{"formula": "PbS0.378Se0.622", "sg": "Fm-3m", "case": "random substitutional alloy", "xc": "HSE06 hybrid DFT", "calculated band gap [eV]": 0.8}
{"formula": "amorphous Mn56Co31Hf13", "xc": "r2SCAN meta-GGA", "remark": "a learned potential made the glass", "density [g/cm³]": 8.371, "mean coordination": 12.25, "mean bond length [Å]": 2.722, "formation energy [eV/atom]": 0.027}